Crystal, Symmetry, System, Functional, Remark, Result
Cs2PoOF4, Cmcm, -, r²SCAN, -, cesium 5p occupation number per atom 6.0; centre of gravity of the occupied Cs 5p states with respect to the top of the valence band -5.82 eV; polonium 6p occupation number per atom 1.7; centre of gravity of the occupied Po 6p states with respect to the top of the valence band -3.43 eV; oxygen 2p occupation number per atom 5.0; centre of gravity of the occupied O 2p states with respect to the top of the valence band -0.48 eV
Ti2Sb2TeSe, Imm2, at 0.5 GPa, GGA-PBEsol, -, mean atomic volume 21.3 Å³/atom
Ge3Te2Se, Pmmn, mobile electrons, HSE06+SOC, -, "Seebeck coefficient (1e+19 cm⁻³ doping, 900 K) -283 uV/K; Seebeck coefficient (1e+20 cm⁻³ doping, 900 K) -336 uV/K; Seebeck coefficient (1e+21 cm⁻³ doping, 900 K) -173 uV/K"
SnP2O7, P21/c, -, r²SCAN, -, n-type DOS effective mass 0.68 mₑ; effective density of states at the conduction band edge at 300 K 1.4e+19 cm⁻³; ΔE to next CB 0.54 eV; effective mass (holes) 7.2 mₑ; m_dh* 8.4 mₑ; valence band effective density of states N_v at 300 K 6.1e+20 cm⁻³
Mg2ZnAl2, P4/mbm, -, r²SCAN, -, volume-normalised absorption cross-section of a small spherical particle in water over 400–700 nm 7.7 μm²/μm³; volume-normalised absorption cross-section of a small spherical particle in water over 700–1350 nm 2.9 μm²/μm³
SnPO3F, P21/c, "(121) surface, ending in 2 O over O", r2SCAN+rVV10, -, calculated surface gap 3.27 eV
Al0.5Si0.5O1.57N0.12 glass, -, -, r2SCAN+rVV10, a learned potential made the glass, average BEC of Al 2.75 e; average BEC of N -2.04 e; average BEC of O -1.74 e; average BEC of Si 3.19 e
KBeAlAs2, I-4m2, -, r2SCAN+rVV10, -, shear modulus 25 GPa; Young's modulus 61 GPa
anti-Ruddlesden-Popper Ca4Sb2O, -, "La_Ca defect, site 4e at 0 0 0.17, in the growth that favours it most", r2SCAN+rVV10 with HSE06 band edges, -, defect formation energy at mid-gap -0.27 eV
BeMg3STe3, R3m, -, DFT-LDA, without LO-TO splitting, top zone-centre optical mode 449 cm^-1
In2(SO4)3·5H2O, P-1, -, r2SCAN+rVV10, -, elastic constant C11 44.6 GPa; elastic constant C12 25.8 GPa; elastic constant C13 23.2 GPa; elastic constant C22 60.3 GPa; elastic constant C23 22.9 GPa; elastic constant C33 55.9 GPa
Ni4AlSi, C2/m, -, r²SCAN, -, DOS at the Fermi level 0.56 per eV per atom